According to PBEsol+DMFT, Co3RhAs4 [Pm, monoclinic] has an electronic specific heat coefficient of 14.672 mJ/(mol K²).
According to r2SCAN, Ti3Cu2Au2 [I4/mmm, tetragonal] has an energy above the hull (EAH) of 0.0 meV atom⁻¹, a cohesive energy of 4.44 eV per atom, a N(EF) of 0.36 per eV per atom, a bare Sommerfeld coefficient of 5.95 mJ/(mol K²), a ρ of 10.34 g/cm^3 and an energy of formation including the spin-orbit interaction of -0.364 eV per atom.
At the r2SCAN level, AgCuIrF6 [P42nm, tetragonal] shows an energy above the hull (EAH) of 92 meV atom⁻¹, a cohesive energy of 3.63 eV per atom, a N(EF) of 0.40 per eV per atom, a bare Sommerfeld coefficient of 8.55 mJ/(mol K²), a ρ of 6.55 g/cm^3 and an energy of formation including the spin-orbit interaction of -1.514 eV per atom.
According to r2SCAN, Cu3Sn with 2 of 10 Sn atoms replaced by Pb has a volume change relative to the constituent elements of -8.74 %, a ΔHf of 0.0358 eV/atom and a formation energy relative to competing phases of 0.056 eV/atom.
According to PBEsol+DMFT, PdB [Cmcm, orthorhombic] has an electronic specific heat coefficient of 1.654 mJ/(mol K²).
At the PBEsol+DMFT level, SrTiH4 [R-3m, rhombohedral] (under 8 GPa) shows an electronic specific heat coefficient of 6.270 mJ/(mol K²).
According to r2SCAN, ordered In1.75Ga0.25Sn [C2/m, monoclinic] has an energy above the hull (EAH) of 108 meV atom⁻¹, a cohesive energy of 2.61 eV per atom, a N(EF) of 0.48 per eV per atom, a bare Sommerfeld coefficient of 3.39 mJ/(mol K²), a ρ of 6.76 g/cm^3 and an energy of formation including the spin-orbit interaction of 0.107 eV per atom.
According to r2SCAN, La4Ir3 [R-3m, rhombohedral] has an energy above the hull (EAH) of 58 meV atom⁻¹, a cohesive energy of 6.00 eV per atom, a N(EF) of 0.40 per eV per atom, a bare Sommerfeld coefficient of 6.58 mJ/(mol K²), a ρ of 10.36 g/cm^3 and an energy of formation including the spin-orbit interaction of -0.673 eV per atom.
At the r2SCAN level, MnPd3Ga2 [P2/m, monoclinic] shows an energy above the hull (EAH) of 45 meV atom⁻¹, a cohesive energy of 4.11 eV per atom, a N(EF) of 0.31 per eV per atom, a bare Sommerfeld coefficient of 4.38 mJ/(mol K²) and a ρ of 9.73 g/cm^3.
At the a learned potential, harmonic, on a structure that the potential relaxed and DFT didn't level, Ca3Al2GeAs [Imm2, orthorhombic] shows an ω_upper/ω_lower of the lowest phonon gap (MLIP, 1 if none) of 1.17, an EZP (ML potential) of 32.2 meV atom⁻¹ and a vibrational entropy at 298 K from a machine-learning potential of 231.7 J/(mol K).
At the r2SCAN level, Ca3Pt2Ga4 [C2/m, monoclinic] shows an energy above the hull (EAH) of 38 meV atom⁻¹, a cohesive energy of 4.04 eV per atom, a N(EF) of 0.49 per eV per atom, a bare Sommerfeld coefficient of 10.53 mJ/(mol K²), a ρ of 6.81 g/cm^3 and an energy of formation including the spin-orbit interaction of -0.809 eV per atom.
At the r2SCAN level, Sc3Bi2Se [Fddd] shows an energy above the hull (EAH) of 47 meV atom⁻¹, a cohesive energy of 4.33 eV per atom, a N(EF) of 0.44 per eV per atom, a bare Sommerfeld coefficient of 6.24 mJ/(mol K²), a ρ of 7.05 g/cm^3 and an energy of formation including the spin-orbit interaction of -1.116 eV per atom.
At the r2SCAN+rVV10 level, PdPt3In2Te6 [P-3m1] shows an energy above the hull (EAH) of 0.0 meV atom⁻¹, a cohesive energy of 4.07 eV per atom, a N(EF) of 0.34 per eV per atom, a bare Sommerfeld coefficient of 9.7 mJ/(mol K²), a ρ of 9.50 g/cm^3 and an energy of formation including the spin-orbit interaction of -0.449 eV per atom.
At the r2SCAN level, Yb2Os2O7 [Imma, orthorhombic] shows an energy above the hull (EAH) of 46 meV atom⁻¹, a cohesive energy of 5.80 eV per atom, a N(EF) of 0.83 per eV per atom, a bare Sommerfeld coefficient of 21.6 mJ/(mol K²), a ρ of 10.6 g/cm^3 and an energy of formation including the spin-orbit interaction of -2.165 eV per atom.
According to r2SCAN+rVV10, amorphous Al40.1Si2.6O41.3N16 (remark: a learned potential made the glass) has a S_vib at room temperature of 1.50 k_B per atom and a zero-point energy per atom of 93.5 meV atom⁻¹.
According to PBEsol+DMFT, Y3Ni2Hg3 [P-62m] has an electronic specific heat coefficient of 12.680 mJ/(mol K²).
According to r2SCAN+rVV10, C3H6LiO7P [P-1] has a vibrational entropy at 50 K of 20 J/(mol K), a vibrational entropy at 100 K of 63 J/(mol K), a vibrational entropy at 200 K of 146 J/(mol K), a vibrational entropy at 298 K of 218 J/(mol K), a vibrational entropy at 600 K of 401 J/(mol K) and a vibrational entropy at 1000 K of 578 J/(mol K).
At the r2SCAN level, Ca5LaGa6 [Cmmm] shows an energy above the hull (EAH) of 74 meV atom⁻¹, a cohesive energy of 3.12 eV per atom, a N(EF) of 0.48 per eV per atom, a bare Sommerfeld coefficient of 13.6 mJ/(mol K²) and a ρ of 4.23 g/cm^3.
At the r2SCAN level, the compound Au2Pb shows a volume change relative to the constituent elements of -2.11 %, a ΔHf of -17.88 kJ/mol, a formation energy relative to competing phases of -6.06 kJ/mol, an E-modulus of 58.300 GPa, an incompressibility of 92.9 GPa and a shear modulus (μ) of 20.9 GPa.
According to PBEsol+DMFT, Mn2GeSn [P4/mmm] (remark: not the ground state) has an electronic specific heat coefficient of 54.96 mJ/(mol K²).
According to PBEsol+DMFT, Co2PdCu2 [C2/m, monoclinic] has an electronic specific heat coefficient of 99.60 mJ/(mol K²).
At the r2SCAN+rVV10 level, CuZn2AlTe4 [I-42m, tetragonal] shows an isochoric molar heat capacity at 50 K of 78.4 J/(mol K), an isochoric molar heat capacity at 100 K of 139.2 J/(mol K), an isochoric molar heat capacity at 200 K of 179.2 J/(mol K), an isochoric molar heat capacity at 298 K of 189.6 J/(mol K), an isochoric molar heat capacity at 600 K of 196.8 J/(mol K) and an isochoric molar heat capacity at 1000 K of 198.4 J/(mol K).
At the r2SCAN+rVV10 level, ordered AlSb0.75As0.25 [P-43m, cubic] shows a vibrational entropy at 50 K of 7.8 J/(mol K), a vibrational entropy at 100 K of 21.4 J/(mol K), a vibrational entropy at 200 K of 44.8 J/(mol K), a vibrational entropy at 298 K of 61.8 J/(mol K), a vibrational entropy at 600 K of 94.8 J/(mol K) and a vibrational entropy at 1000 K of 119.8 J/(mol K).
According to r2SCAN, Y4InGaO [Cmcm] has an energy above the hull (EAH) of 77 meV atom⁻¹, a cohesive energy of 4.81 eV per atom, a N(EF) of 0.18 per eV per atom, a bare Sommerfeld coefficient of 3.01 mJ/(mol K²) and a ρ of 5.44 g/cm^3.